First-principles data

According to HSE06 hybrid DFT, Ba1 O6 Ru2 Sr1 (space group Amm2) (remark: doubtful; another spin order may be lower) has a net magnetic moment of 4.0 μB per formula unit.